crystal & space group & functional & remark & result \\
\hline
InGa3Sn2 & Cmcm & DFT-r2SCAN & - & plasma energy 8.03 eV; √⟨v_F²⟩ 12.1 ×10⁵ m/s; ρ·λ 9.62 ×10⁻¹⁶ Ω m²; minimum plasma energy ħω_p 6.68 eV; maximum Drude plasma frequency 10.13 eV; ρ$_{0λ}$ along the best axis 6.43 ×10⁻¹⁶ Ω m² \\
Ca2MgTeSe2 & Immm & r2SCAN+rVV10 & - & B$_0$ 52 GPa \\
Dy$_2$CoSi$_2$ & C2/m & DFT-r2SCAN & - & E$_{form}$ -0.78 eV per atom \\
barium hexafluorogermanate & R$\bar{3}$m & DFT-r2SCAN & - & electron self-trapping energy 1.66 eV; electron polaron level depth (E$_{CBM}$ − ε$_{pol}$) 4.18 eV; electron polaron hopping barrier 1.00 eV \\
film of fcc Co(110) on PbSe(110) & - & r2SCAN+rVV10 & - & minimum atom–atom distance between film and substrate 2.42 angstrom \\
Pr$_2$Ge$_2$O$_7$ & P1 & DFT-r2SCAN & - & E(VB) − E(VB−1) 0.02 eV \\
Sc$_4$Mn$_2$Fe$_2$Si$_3$Ge & Pm & MACE-MPA-0 (machine-learned potential) & doubtful: it relaxed to a cell whose proportions differ from the given one's by over 8% & cell volume per atom 15.5 Å³ per atom \\
FeIr$_2$Zn & P4/mmm & DFT-r2SCAN & - & fractional change in magnetic moment per fractional change in volume 0.25; modulus of hydrostatic compression 245 GPa \\